First-principles data

We ran PBEsol on SnHfSi2O7 (C2) and found that its unit cell volume (Z = 2) is 278.8 Å³. When BaRhCoP2 (I-4m2) is calculated with HSE06, the cell volume V (Z = 2) is 183.4 Å³ and the volume per atom is 18.34 Å³.